[r2SCAN] Pb2ZnTeO6 in C2/m: unit cell volume (Z = 2) = 257.6 Å³